Calculated properties

HSE06 run on Rb3NpPu3S8 in R-3m finished: calculated smallest direct gap = 2.03 eV
HSE06 run on BaY3(O2)F9 in P-6m2 finished: calculated smallest direct gap = 6.69 eV